When Ba2SnZrO6 (P4/mmm) is calculated with SevenNet-l3i5 (machine-learned potential), the lowest optical-branch frequency at the BZ center (negative for an imaginary mode) is 79.26 cm-1.

When SnGe2SiO8 (No. 44) is calculated with rigid-ion Morse (force field), the lowest optical-branch frequency at the BZ center (negative for an imaginary mode) is 117.7 cm-1.

We ran GGA-PBEsol on HfZrCSi (No. 123) and found that its lowest optical-branch frequency at the BZ center (negative for an imaginary mode) is 68.56 cm-1.

We ran AM05 on TiWRuAl (No. 216) and found that its lowest optical-branch frequency at the BZ center (negative for an imaginary mode) is 58.74 cm-1.

When TaWC (No. 156) is calculated with GGA-PBEsol, the lowest optical-branch frequency at the BZ center (negative for an imaginary mode) is 145.1 cm-1, the phonon-limited basal-plane resistivity at 300 K is 11.74 uOhm cm, the phonon-limited resistivity along the c axis at 300 K is 9.012 uOhm cm, the electron-phonon coupling strength λ is 0.326 and the mean free path of electrons at 300 K is 10.70 nm.

When AlB2-type VB2 (-0.75% strain applied along the [11-20] axis) is calculated with r²SCAN, the lowest optical-branch frequency at the BZ center (negative for an imaginary mode) is 475.8 cm-1, the electron-phonon coupling strength λ is 0.323 and the mean free path of electrons at 300 K is 9.440 nm.

When BiPO4 (No. 141) is calculated with PET-OMAD-S (machine-learned potential), the lowest optical-branch frequency at the BZ center (negative for an imaginary mode) is 81.60 cm-1.

We ran GGA-PBE on PtCoCuAl (No. 99) and found that its lowest optical-branch frequency at the BZ center (negative for an imaginary mode) is 136.7 cm-1.

When IrRhAl2 (No. 123) is calculated with GGA-PBE, the lowest optical-branch frequency at the BZ center (negative for an imaginary mode) is 129.2 cm-1.

We ran EAM (force field) on Fe2Au3Ni3 (P-4m2) and found that its lowest optical-branch frequency at the BZ center (negative for an imaginary mode) is 72.33 cm-1.

When VNbC (No. 119) is calculated with PET-MAD-S 1.6 (machine-learned potential), the lowest optical-branch frequency at the BZ center (negative for an imaginary mode) is 180.8 cm-1.

We ran GGA-PBEsol on ScGaN2 (No. 156) (under an applied pressure of 15 GPa) and found that its lowest optical-branch frequency at the BZ center (negative for an imaginary mode) is 159.7 cm-1.

When MgZnO2 (R3m) is calculated with rigid-ion Morse (force field), the lowest optical-branch frequency at the BZ center (negative for an imaginary mode) is 112.0 cm-1.

When cassiterite (SnO2) (-0.5% strain applied along the [001] axis) is calculated with AM05, the lowest optical-branch frequency at the BZ center (negative for an imaginary mode) is 54.35 cm-1.

When NbRhCoAl (P4mm) is calculated with GGA-PBEsol, the lowest optical-branch frequency at the BZ center (negative for an imaginary mode) is 148.2 cm-1.

Measurements on SiO2 (amorphous, fused silica (transparent)) find a thermal conductivity of 1.38 W/(m K). Measurements on SiO2 (low quartz, P3121) find a thermal conductivity of 10.4 W/(m K) (single crystal, along c, 298 K). Measurements on SiO2 (α) find a thermal conductivity of 6.8 W/(m K) (in the basal plane, 300 K). When SiO2 (No. 141) is calculated with GGA-PBEsol, the lowest optical-branch frequency at the BZ center (negative for an imaginary mode) is 337.3 cm-1, the orientation-averaged phonon thermal conductivity at 300 K is 84.89 W/m·K, the lattice contribution to the thermal conductivity normal to the c axis at 300 K is 87.57 W/m·K, the c-axis lattice thermal conductivity at 300 K is 79.52 W/m·K and the direction-averaged lattice contribution to the thermal conductivity at 300 K with every element isotopically pure is 86.03 W/m·K.